Compound, Space group, System, Functional, Remark, Result
yttrium molybdate, #32, "Zr on the Y site, site 4c at 0.19 0.5 0.47", r²SCAN with HSE06 band edges, further charges may be stable, photoluminescence linewidth at 300 K for recombination of a valence-band hole with the defect in charge state 0 0.74 eV
YSbSe3, P21/m, -, r²SCAN+rVV10, -, rms displacement of Y along the a axis at 298 K 0.100 angstrom; rms displacement of Y along the b axis at 298 K 0.088 angstrom; square root of the c-axis mean-square displacement (MSD) of Y at 298 K 0.121 angstrom; rms displacement of Sb along the a axis at 298 K 0.107 angstrom; rms displacement of Sb along the b axis at 298 K 0.105 angstrom; square root of the c-axis mean-square displacement (MSD) of Sb at 298 K 0.127 angstrom
Pa5NpN6, C2/m, -, r2SCAN, -, magnitude of the Np spin magnetic moment with spin-orbit coupling 2.66 Bohr magnetons
Sc-Pd-Ga-Al compound Sc2Pd4GaAl, #164, -, r2SCAN, -, "Ga 4p electron count per atom (filled states) 2.3; gallium 4p band centre (filled states only, Fermi level at zero) -3.13 eV; Al 3p electron count per atom (filled states) 2.2; aluminum 3p band centre (filled states only, Fermi level at zero) -3.12 eV"
Ag2HgSiSe3Te, Cm, "+1.5% biaxial strain in the (001) plane, other dimensions held", r2SCAN, -, lowest optical phonon frequency at Γ (imaginary shown as negative) 14.59 cm⁻¹
magnesium oxide, -, F on the O site neighboring a Mg vacancy, HSE06, another spin is within 0.1 eV, μ_spin(q = +2) 3 Bohr magnetons
Ca-Pt-Al compound CaPt2Al2, #139, -, r2SCAN, -, unscreened plasma energy of the conduction electrons 6.04 eV; lowest bare plasma energy over all polarisations 4.89 eV; lowest bulk plasmon energy 14.41 eV; plasmonic FOM (−Re ε/Im ε) at 633 nm 1.2; solar absorptance at zero transmittance 28 %; daylight transmittance of a 10 nm film 36 %
zirconium niobium carbide (Zr4NbC4), #87, "(101) surface, outermost layer Zr, subsurface C, Zr and C", r2SCAN, -, E_surf 2.3 J/m²
Fe-Rh-Pt compound Fe3Rh2Pt, #123, -, r2SCAN, "metallic, and in good metals electrons carry most of the heat", B/G 2.32; P-wave velocity VP 5.36 km/s; transverse speed of sound 2.80 km/s; average sound velocity 3.14 km/s; Debye temperature 393 K; glass limit of κ_lat 1.1 W/(m K)
Cd4Te3Se, #215, -1.6% biaxial strain in the (001) plane, PET-MAD-S 1.6 (machine-learned potential), -, ΔE vs. the undeformed cell 2.033 meV atom⁻¹; avg. in-plane stress (+ = tension) -0.594 GPa
Co5SiP2, #1, -, r²SCAN+rVV10, the magnetic order is undecided, site magnetic moment (max.) 0.74 Bohr magnetons; saturation magnetization 0.06 T; abs((N_↑ − N_↓)/(N_↑ + N_↓)) at EF 2 %; E(lowest non-FM order) − E(FM) 1 meV per magnetic atom
NaPuSn2Cl8, P-1, -, r²SCAN+U, -, average Bader volume of Na 10.0 Å³; average Bader volume of Pu 21.0 Å³; average Bader volume of Sn 24.2 Å³; average Bader volume of Cl 34.4 Å³
calcium stannate, #63, -2% uniaxial strain along [100], PBEsol, without LO-TO splitting, highest phonon wavenumber at q = 0 (without LO–TO splitting) 670 cm⁻¹
magnesium zirconium sulfide (MgZrS3), #11, -, r2SCAN, -, valence-band separation Ev1 − Ev2 0.04 eV
SrGeN2, #15, -, r2SCAN, -, B/G 1.70; P-wave velocity VP 6.32 km/s; transverse speed of sound 3.63 km/s; average sound velocity 4.03 km/s; Debye temperature 497 K; glass limit of κ_lat 1.3 W/(m K)
perovskite lutetium chromite, -, -, r²SCAN+U, -, lutetium electric field gradient (Vzz) -19.0 ×10²¹ V/m²; ηQ(Lu) 0.54; Lu NQCC (absolute value) 1599 MHz; highest NQR transition frequency for Lu 332 MHz; chromium electric field gradient (Vzz) 0.77 ×10²¹ V/m²; ηQ(Cr) 0.38